Computed values

TaVSe5 (I4mm, no. 107) | GGA-PBEsol | magnetic moment per formula unit: 0.10 μB
LiSrLa3FeO8 (Amm2, no. 38) | r2SCAN+U | magnetic moment: 0.00 μB/formula unit
Mg3RuI8 (P-3m1, no. 164) | HSE06+D3 | magnetic moment: 0.00 μB per formula unit
LaTi2Ga2 (I4/mmm, no. 139) | HSEsol (remark: another spin order may be lower) | magnetic moment per formula unit: 2.65 μB
Cr2AlGaS6 (Cm) | DD-r2SCANH (remark: another spin order may be lower) | net moment: 6.0 μB/formula unit
Bi8Se9 (R-3m) | r2SCAN+rVV10 | net magnetic moment: 0.00 μB per formula unit
SnO2(N2O4) (P21/c, no. 14) | r2SCAN+rVV10 | net magnetic moment per f.u.: 0.00 Bohr magnetons
ZnBe4Se5 (I-4) | r²SCAN | total spin moment: 0.00 μB/formula unit
Fe2Si (P-3m1, no. 164) | r²SCAN (remark: doubtful; other calculations of this phase find no net moment) | magnetic moment: 1.99 μB per formula unit
Cu2SiTe3 (Imm2, no. 44) | r2SCAN+rVV10 | magnetic moment: 0.00 μB/formula unit
GdRbS2 (R-3m) | LDA+U (remark: other calculations of this phase find no net moment) | total spin moment: 7.0 μB/formula unit
Heusler Ru2NbAl | r²SCAN | net magnetic moment: 0.00 μB per formula unit
Mn3O4 (F-43m, no. 216) | GGA-PBE (remark: another spin order may be lower) | net magnetic moment: 7.98 μB per formula unit
K3MoTe4 (I-43m) | LAK (remark: another spin order may be lower) | magnetic moment: 1.00 μB per formula unit
Ti4MnFe3 (P4/mmm, no. 123) | r²SCAN | total spin moment per formula unit: 0.00 μB
YTaN2 (P63/mmc, no. 194) | r2SCANh | net magnetic moment: 0.00 μB per formula unit